First-principles data

SevenNet-0+D3(BJ) (machine-learned potential) predicts that triclinic BaSrCuAsO in P-1 has a cell volume (Z = 4) of 449.7 Å³ and a volume per atom of 22.48 Å³.

LDA gives cristobalite SiO2 in P41212 a cell volume of 166.0 Å³ and a number of atoms in the cell of 12.

SevenNet-l3i5 (machine-learned potential) predicts that monoclinic Y2Sc6AlGaN10 in C2 has a cell volume (40 atoms) of 473.7 Å³.

MACE-MPA-0 (machine-learned potential) predicts that orthorhombic Na4Au3 in Cmmm has a cell volume (Z = 2) of 311.0 Å³.